orthorhombic RbSeO$_2$F (Pnma, No. 62) by PBE0 → magnetic moment 0.00 μB/atom